compound & space group & case & theory & remark & result \\
\hline
AuIrS2 & P63/mmc & - & r2SCAN meta-GGA & - & wavenumber of the highest-lying longitudinal polar phonon 410 cm-1 \\
LaPa3N6 & P21/m & - & r2SCAN meta-GGA & - & mean Bader charge on lanthanum atoms 1.89 e; mean Bader charge on protactinium atoms 2.57 e; mean Bader charge on nitrogen atoms -1.60 e \\
FeV3Nb2 & R-3m & substitutional osmium impurity at the iron site, 1 out of 4 & revTPSS & - & N(E) within ~0.4 eV of EF 1.005 states/eV per atom \\
Pu2ZnCuO8 & Cmmm & - & r2SCAN meta-GGA & - & volume 12 Å³/atom \\
Pbcn Rh2O3(100) on R-3c LaAlO3(01-12) & - & - & r2SCAN+rVV10 & - & minimum distance across the interface d_min 1.99 Å \\
brownmillerite In2Sr2O5 & - & (010)-oriented surface & r2SCAN+rVV10 & - & valence band maximum below the vacuum level 5.8 eV \\
Bi2O3 & P-421c & interstitial Li, in the growth that favours it most & r2SCAN with HSE06 band edges & - & charge-state +1 formation energy (EF at the VB maximum) -1.32 eV; charge-state 0 formation energy (EF at the VB maximum) 1.35 eV \\
Pd3Cu2 & R-3m & on the lattice of Ni3Cu2 & HSE06 hybrid DFT & - & N(E) within ~0.2 eV of EF 0.544 states/eV per atom \\
AuTa5 & C2/m & - & r2SCAN meta-GGA & - & N(E) within ~0.2 eV of EF 0.758 states/eV per atom \\
AlRuCoMn & F-43m & 99Ru Mössbauer spectrum & r2SCAN meta-GGA & - & chemical isomer shift of Ru relative to ruthenium metal -0.15 mm/s; signed quadrupole coupling constant (QCC) of Ru -0.18 mm/s; electric field gradient Vzz at Ru -2.39 ×10²¹ V/m²; η of the EFG at Ru 0.00 \\
InBiCl6 & C2 & - & r2SCAN + spin-orbit coupling & - & valence-band spin splitting Δv 10 meV; CB spin splitting 210 meV \\
K3As & P63/mmc & - & r2SCAN + spin-orbit coupling & The undoped crystal's own electrons and holes change the coefficient by 10 μV/K or more up to 10¹⁹ per cm³ at 600 K and up to 10²⁰ at 900 K, and the second set's often at heavier doping and lower temperature too. Those values, of which some even have their sign reversed, hang on the gap, and on giving electrons and holes the same relaxation time. r2SCAN usually makes a gap too narrow. HSE06 gives these bands a gap of 0.71 eV; The holes are so heavy that they may hop rather than move in bands, which the calculation assumes & intrinsic electrical conductivity in the a direction divided by the relaxation time at 600 K 0.098 ×10¹⁸ per Ω m s; intrinsic electrical conductivity in the a direction divided by the relaxation time at 900 K 0.80 ×10¹⁸ per Ω m s; intrinsic electrical conductivity in the c direction divided by the relaxation time at 600 K 0.13 ×10¹⁸ per Ω m s; intrinsic electrical conductivity in the c direction divided by the relaxation time at 900 K 1.1 ×10¹⁸ per Ω m s \\
Sn4Cu6Si6P12S & I-43m & (321)-oriented surface & r2SCAN meta-GGA & may be polar & E_surf 0.9 J/m² \\
Mn7P6O24 & P-1 & - & r2SCAN+U shifted to the HSE06 gap & - & calculated absorption onset energy minus bandgap 0.24 eV; absorption threshold for vertical transitions at α = 10 μm⁻¹ 2.92 eV; direct-transition absorption coefficient α(589 nm) 2.6 per μm; ideal solar cell efficiency for a 0.5 μm thick absorber with direct absorption only 18.6 % \\
tetragonal CeC2 & I4/mmm & - & DFT-LDA & - & mean carrier speed at the Fermi energy 1.409 10⁵ m/s \\
BeAg2SiSe4 & I-4 & mobile holes (h⁺) & r2SCAN + spin-orbit coupling & - & peak τ-scaled power factor σS²/τ at 300 K 30 ×10¹⁰ W/(m K² s); peak τ-scaled power factor σS²/τ at 600 K 51 ×10¹⁰ W/(m K² s); peak τ-scaled power factor σS²/τ at 900 K 58 ×10¹⁰ W/(m K² s) \\